Calculated properties

formula; symmetry; functional; electron effective mass m_e* along the a direction [mₑ]; electron effective mass along b [mₑ]; electron effective mass along the c axis [mₑ]
BaCeCuS3; Cmcm; r²SCAN+rVV10; 0.45; 0.80; 1.1